Simulation summary

When Na$_{2}$O$_{6}$TeTi (R3, No. 146) is calculated with r2SCAN, the total magnetic moment per formula unit is 0.00 μB.